## ordered CaGe0.5Si0.5N2 [#82], Ca on the Ge site (Ca_Ge)
r2SCAN with HSE06 band edges results
transition level (4+/3+) above E_v: 0.37 eV
transition level (4+/3+) below E_c: 4.64 eV
transition level (3+/1+) above E_v: 0.46 eV
transition level (3+/1+) below E_c: 4.55 eV
donor level (1+/0) above E_v: 0.99 eV
donor ionization energy (1+/0): 4.02 eV